## cubic AlP
DFT-PBEsol results
bulk modulus B: 87 GPa
experimental value: bulk modulus 95 GPa

## YScAlN3 (P3m1)
PET-MAD-S 1.6 (machine-learned potential) results
bulk modulus B: 189 GPa